Simulation summary

1. Fe2RhPt5 (Pbam, #55): r2SCAN field gradient Vzz (Fe) 0.69 ×10²¹ V/m², field gradient's asymmetry (Fe) 0.47, field gradient Vzz (Rh) -2.18 ×10²¹ V/m², field gradient's asymmetry (Rh) 0.07
2. Ti2Ni2AlSb (I-42d): r2SCAN field gradient Vzz (Sb) 2.48 ×10²¹ V/m², field gradient's asymmetry (Sb) 0.00, quadrupole coupling size (Sb) 32.5 MHz, highest NQR line (Sb) 9.75 MHz
3. MgMnGeO4 (Imma, #74): r2SCAN+U field gradient Vzz (Mg) -0.97 ×10²¹ V/m², field gradient's asymmetry (Mg) 0.11, quadrupole coupling size (Mg) 4.68 MHz, highest NQR line (Mg) 1.40 MHz, field gradient Vzz (Mn) 5.44 ×10²¹ V/m², field gradient's asymmetry (Mn) 0.25
4. Rb2PdIBr3 (Amm2, #38): r2SCAN+rVV10 field gradient Vzz (Rb) 1.44 ×10²¹ V/m², field gradient's asymmetry (Rb) 0.79, quadrupole coupling size (Rb) 4.65 MHz, highest NQR line (Rb) 2.55 MHz, field gradient Vzz (I) 60.7 ×10²¹ V/m², field gradient's asymmetry (I) 0.09
5. LiTlSrCl4 (P21/m): r2SCAN+rVV10 field gradient Vzz (Li) -0.045 ×10²¹ V/m², field gradient's asymmetry (Li) 0.46, quadrupole coupling size (Li) 0.043 MHz, highest NQR line (Li) 0.022 MHz, field gradient Vzz (Tl) -6.04 ×10²¹ V/m², field gradient's asymmetry (Tl) 0.43
6. CaV4O8 (C2/m): r2SCAN+U field gradient Vzz (Ca) -3.55 ×10²¹ V/m², field gradient's asymmetry (Ca) 0.19, quadrupole coupling size (Ca) 3.50 MHz, highest NQR line (Ca) 0.748 MHz
7. MnInSn2S5 (P21, #4): r2SCAN+rVV10 field gradient Vzz (Mn) 1.90 ×10²¹ V/m², field gradient's asymmetry (Mn) 0.36, quadrupole coupling size (Mn) 15.2 MHz, highest NQR line (Mn) 4.45 MHz, field gradient Vzz (In) -4.44 ×10²¹ V/m², field gradient's asymmetry (In) 0.58
8. C2H12F6N6Zr (P-1, #2): r2SCAN+rVV10 field gradient Vzz (Zr) -4.59 ×10²¹ V/m², field gradient's asymmetry (Zr) 0.67, quadrupole coupling size (Zr) 19.6 MHz, highest NQR line (Zr) 5.47 MHz
9. MnRuP (P-62m, #189): r2SCAN field gradient Vzz (Mn) -2.56 ×10²¹ V/m², field gradient's asymmetry (Mn) 0.63, quadrupole coupling size (Mn) 20.4 MHz, highest NQR line (Mn) 5.74 MHz, field gradient Vzz (Ru) 1.22 ×10²¹ V/m², field gradient's asymmetry (Ru) 0.80
10. BaAcAg4 (P6/mmm, #191): r2SCAN field gradient Vzz (Ag) 8.14 ×10²¹ V/m², field gradient's asymmetry (Ag) 0.00
11. Mg3HfZn4 (I4/mmm): r2SCAN field gradient Vzz (Hf) -10.9 ×10²¹ V/m², field gradient's asymmetry (Hf) 0.00, quadrupole coupling size (Hf) 888 MHz, highest NQR line (Hf) 190 MHz, field gradient Vzz (Zn) -2.78 ×10²¹ V/m², field gradient's asymmetry (Zn) 0.76
12. TlVO2F2 (P21/m, #11): r2SCAN field gradient Vzz (Tl) -5.95 ×10²¹ V/m², field gradient's asymmetry (Tl) 0.39, field gradient Vzz (V) 4.57 ×10²¹ V/m², field gradient's asymmetry (V) 0.88, quadrupole coupling size (V) 5.75 MHz, highest NQR line (V) 1.13 MHz